Computed values

Within r2SCAN+U, monoclinic Zn3MnF8 (Cm) is found to have a magnetic moment of 0.00 μB/formula unit.
orthorhombic NaRh5P3 (Cmcm) was studied in r2SCAN, where its total magnetic moment equals 0.00 μB per formula unit.
tetragonal CuCo3Al2 (P4/mmm) was studied in PBEsol+SOC (remark: another spin order may be lower), where its total magnetic moment equals 1.03 μB/formula unit.
Within PBE0, triclinic Pb8MnGe7F48 (P-1) (remark: the magnetic order is undecided) is found to have a net moment of 3.00 μB/formula unit.